Within r2SCAN+rVV10, amorphous Sn36In28Zn18Zr18 oxide (remark: a learned potential made the glass) is found to have a vibrational entropy at 300 K of 2.50 k_B per atom and a zero-point energy of 64.5 meV/atom. Within r2SCAN+rVV10, amorphous As0.13Sb0.17Te0.7 (remark: a learned potential made the glass) is found to have a vibrational entropy at 300 K of 6.03 k_B per atom and a zero-point energy of 17.5 meV/atom. Within r2SCAN+rVV10, amorphous Nb0.68Ti0.14W0.11Si0.07O2.45 (remark: a learned potential made the glass; the cells have voids) is found to have a vibrational entropy at 300 K of 2.32 k_B per atom and a zero-point energy of 74.6 meV/atom. Within r2SCAN meta-GGA, amorphous Ca70Mg20La10 (remark: a learned potential made the glass) is found to have a vibrational entropy at 300 K of 5.15 k_B per atom and a zero-point energy of 21.6 meV/atom. Within r2SCAN+rVV10, amorphous Hf71Ti14Al9Zr6 oxide (remark: a learned potential made the glass) is found to have a vibrational entropy at 300 K of 2.29 k_B per atom and a zero-point energy of 70.8 meV/atom. amorphous Fe65Ge35 was studied in r2SCAN meta-GGA (remark: a learned potential made the glass), where its vibrational entropy at 300 K equals 3.91 k_B per atom and its zero-point energy equals 33.0 meV/atom. amorphous Fe0.57Ni0.12Si0.17B0.14 was studied in r2SCAN meta-GGA (remark: a learned potential made the glass), where its vibrational entropy at 300 K equals 2.97 k_B per atom and its zero-point energy equals 48.8 meV/atom. amorphous Zr0.58Hf0.27La0.15O1.93 was studied in r2SCAN+rVV10 (remark: a learned potential made the glass), where its vibrational entropy at 300 K equals 2.43 k_B per atom and its zero-point energy equals 65.5 meV/atom. Within r2SCAN+rVV10, amorphous Zr0.51La0.26Ti0.12Si0.11O1.87 (remark: a learned potential made the glass) is found to have a vibrational entropy at 300 K of 2.39 k_B per atom and a zero-point energy of 68.7 meV/atom. amorphous Sn0.6In0.26Ga0.14Ox was studied in r2SCAN+rVV10 (remark: a learned potential made the glass), where its vibrational entropy at 300 K equals 2.42 k_B per atom and its zero-point energy equals 67.3 meV/atom. Within r2SCAN+rVV10, amorphous Si59C41 at 2.500 g/cm³ (remark: a learned potential made the glass) is found to have a vibrational entropy at 300 K of 1.55 k_B per atom and a zero-point energy of 88.9 meV/atom. amorphous Si–B–N (59 at.% Si, 5 at.% B and 36 at.% N, 2.596 g/cm3) was studied in r2SCAN+rVV10 (remark: a learned potential made the glass), where its vibrational entropy at 300 K equals 1.65 k_B per atom and its zero-point energy equals 93.1 meV/atom. Within r2SCAN meta-GGA, amorphous Co0.86B0.14 (remark: a learned potential made the glass) is found to have a vibrational entropy at 300 K of 3.24 k_B per atom and a zero-point energy of 44.6 meV/atom. amorphous Ga0.19Ge0.14Te0.67 was studied in r2SCAN+rVV10 (remark: a learned potential made the glass), where its vibrational entropy at 300 K equals 5.52 k_B per atom and its zero-point energy equals 21.0 meV/atom. amorphous Ga0.11Ge0.31Se0.58 was studied in r2SCAN+rVV10 (remark: a learned potential made the glass), where its vibrational entropy at 300 K equals 4.74 k_B per atom and its zero-point energy equals 27.3 meV/atom. amorphous Si89Y11 oxide was studied in r2SCAN+rVV10 (remark: a learned potential made the glass; the cells have voids), where its vibrational entropy at 300 K equals 1.80 k_B per atom and its zero-point energy equals 101 meV/atom. amorphous Si70Ge20Sr10 oxide was studied in r2SCAN+rVV10 (remark: a learned potential made the glass), where its vibrational entropy at 300 K equals 1.94 k_B per atom and its zero-point energy equals 95.5 meV/atom. Within r2SCAN+rVV10, amorphous Si0.51B0.31Al0.18O1.75 (remark: a learned potential made the glass) is found to have a vibrational entropy at 300 K of 1.67 k_B per atom and a zero-point energy of 110 meV/atom. Within r2SCAN+rVV10, amorphous Ga0.17Sb0.37Te0.4Se0.06 (remark: a learned potential made the glass) is found to have a vibrational entropy at 300 K of 5.59 k_B per atom and a zero-point energy of 20.1 meV/atom. amorphous Si48C24B17N11 at 2.721 g/cm³ was studied in r2SCAN+rVV10 (remark: a learned potential made the glass), where its vibrational entropy at 300 K equals 1.46 k_B per atom and its zero-point energy equals 97.7 meV/atom. amorphous In-Ga-Sn-Zn-O (cation ratio In:Ga:Sn:Zn = 40:26:23:11) was studied in r2SCAN+rVV10 (remark: a learned potential made the glass), where its vibrational entropy at 300 K equals 2.53 k_B per atom and its zero-point energy equals 64.9 meV/atom. amorphous Pd0.81Cu0.05Si0.14 was studied in r2SCAN meta-GGA (remark: a learned potential made the glass), where its vibrational entropy at 300 K equals 4.43 k_B per atom and its zero-point energy equals 29.1 meV/atom. amorphous Si–C–N (57 at.% Si, 31 at.% C and 12 at.% N, 2.736 g/cm3) was studied in r2SCAN+rVV10 (remark: a learned potential made the glass), where its vibrational entropy at 300 K equals 1.47 k_B per atom and its zero-point energy equals 93.8 meV/atom. Within r2SCAN+rVV10, amorphous Si–C (18 at.% Si and 82 at.% C, 2.303 g/cm3) (remark: a learned potential made the glass) is found to have a vibrational entropy at 300 K of 0.996 k_B per atom and a zero-point energy of 138 meV/atom.